palladium(II) disulfate (P21/c) by DFT (r2SCAN) => nearest neighbours (S–O) 1.44 Å, nearest neighbours (Pd–O) 2.19 Å
Bi2CuMnSe5 (Cmc21) by r2SCAN+rVV10 => nearest neighbours (Cu–Se) 2.37 Å, nearest neighbours (Mn–Se) 2.62 Å, nearest neighbours (Bi–Se) 2.77 Å
Y3Cu6Sn5 (Immm) by DFT (r2SCAN) => nearest neighbours (Cu–Sn) 2.59 Å, nearest neighbours (Y–Cu) 3.07 Å
titanium(IV) fluoride (P-1) by r2SCAN+rVV10 => nearest neighbours (Ti–F) 1.74 Å
Fr2NaMoF6 (Fm-3m) by r2SCAN+U => nearest neighbours (Mo–F) 2.08 Å, nearest neighbours (Na–F) 2.41 Å, nearest neighbours (Fr–F) 3.18 Å
Sr3CoTa2O9 (P-3m1) by r2SCAN+U => nearest neighbours (Ta–O) 1.91 Å, nearest neighbours (Co–O) 2.06 Å, nearest neighbours (Sr–O) 2.82 Å
Na4SrAs2 (R-3m) by r2SCAN+rVV10 => nearest neighbours (Na–As) 2.85 Å, nearest neighbours (Sr–As) 3.41 Å
Nd2Ni7P4 (Pmn21) by DFT (r2SCAN) => nearest neighbours (Ni–P) 2.13 Å, nearest neighbours (Nd–P) 2.90 Å